First-principles data

## NaSH in P4/nmm
PBEsol+D3(BJ) results
unit-cell volume: 100.2 Å³
number of atoms in the cell: 6

## hexagonal La3NiPt2In3 in P-62m
r²SCAN results
unit cell volume (9 atoms): 211.4 Å³

## orthorhombic B3AlN3As in Pmm2
GGA-PBEsol results
volume of the unit cell: 79.11 Å³
number of formula units Z: 1
volume per atom: 9.889 Å³

## tetragonal Rh4Ru5 in I4/mmm
PET-OMat-S (machine-learned potential) results
unit cell volume: 250.0 Å³
number of formula units Z: 2

## ScCuOS in R-3m
SevenNet-0 (machine-learned potential) results
unit cell volume (hexagonal axes): 332.4 Å³
number of formula units Z: 6

## NbVS4 in C2/m
r2SCAN+D3(BJ) results
cell volume V: 443.0 Å³
number of formula units Z: 4
volume per atom: 18.46 Å³

## monoclinic KHS in P2_1/m
HSE results
cell volume (6 atoms): 142.5 Å³

## cubic BaSi2 in P4_332
r²SCAN results
unit cell volume (12 atoms): 305.6 Å³

## CaB2S4 in Cccm
r²SCAN results
unit cell volume (28 atoms): 504.1 Å³

## monoclinic Rb2TbHoTe4 in P2/m
r2SCAN+rVV10 results
unit cell volume: 292.6 Å³
number of formula units Z: 1
volume per atom: 36.58 Å³

## orthorhombic BaSrTiSnO6 in Pmmm
MACE-MPA-0 (machine-learned potential) results
conventional cell volume (Z = 1): 134.2 Å³

## rhombohedral NbMo3S8 in R3m
r2SCAN+D3(BJ) results
unit-cell volume (hexagonal axes): 646.8 Å³
number of atoms in the cell: 36

## rhombohedral Sn5S2Se3 in R-3m
PET-OMat-S (machine-learned potential) results
unit cell volume (hexagonal axes): 798.7 Å³
number of formula units Z: 3

## Ga2VBr8 in C2/m
r2SCAN+U+rVV10 results
cell volume V (22 atoms): 664.4 Å³

## cubic Th2Rh6H in Fm-3m
r²SCAN results
cell volume V: 560.2 Å³
number of atoms in the cell: 36

## monoclinic K2CoBr2F2 in C2/m
r2SCAN+U results
volume of the conventional unit cell: 318.2 Å³
number of formula units Z: 2
volume per atom: 22.73 Å³

## Sc6CuAuIn4 in I4/mmm
PET-OMat-S (machine-learned potential) results
unit cell volume: 512.3 Å³
number of formula units Z: 2

## rhombohedral CsAcTeSe in R3m
r²SCAN results
unit cell volume (hexagonal axes): 513.6 Å³
number of atoms in the cell: 12

## tetragonal Ti2WIn in P4/mmm
r²SCAN results
conventional cell volume: 69.60 Å³
number of formula units Z: 1

## Hf2Ge in I4/mcm
GGA-PBEsol results
cell volume V: 224.8 Å³
number of formula units Z: 4
volume per atom: 18.73 Å³

## chalcopyrite BeSiN2 in I-42d
GAM results
conventional cell volume (Z = 4): 136.8 Å³
volume per atom: 8.551 Å³

## Pt2Ge in P63/mmc
GGA-PBE results
volume of the unit cell (6 atoms): 95.53 Å³

## monoclinic BaP3 in C2/m
r2SCAN+rVV10 results
cell volume (Z = 4): 387.4 Å³

## Sc2SnO2 in I4/mmm
r2SCAN+rVV10 results
cell volume (Z = 2): 168.8 Å³

## rhombohedral ZnSbAs in R3m
r2SCAN+rVV10 results
unit cell volume (hexagonal axes): 194.3 Å³
number of formula units Z: 3

## cubic LiZrRhSn in F-43m
HSE results
unit cell volume (16 atoms): 263.9 Å³

## LiV2Cl5 in C2221
r2SCAN+U+rVV10 results
unit cell volume (32 atoms): 653.8 Å³

## cubic AlLa in Pm-3m
BEEF-vdW results
volume of the conventional unit cell: 55.13 Å³
number of formula units Z: 1

## NbNi3 in R-3m
GGA-PBEsol results
volume of the unit cell (hexagonal axes, Z = 9): 429.0 Å³

## triclinic Cs24Cr7O24(AsO4) in P1
HSE results
cell volume (Z = 1): 1441 Å³

## monoclinic ordered Mg0.25Cd0.5Hg0.25S0.5Se0.5 in Pm
PET-OMAD-S (machine-learned potential) results
conventional cell volume: 207.7 Å³
number of atoms in the cell: 8

## monoclinic ordered Cs0.5K0.5BeBr3 in Cm
PBEsol+D3(BJ) results
unit cell volume (20 atoms): 559.4 Å³